- InIrSe3 [C2/m], at 600 K: r²SCAN 100 × F_cubic/F_harmonic at classical thermal displacements 22, percent of heat-carrying phonon scattering due to four-phonon processes 12, 100 × κC/(κP + κC) 4
- L12 Ni3Al, 600 K: r²SCAN 100 × F_cubic/F_harmonic at classical thermal displacements 21, percent of heat-carrying phonon scattering due to four-phonon processes 14, 100 × κC/(κP + κC) 3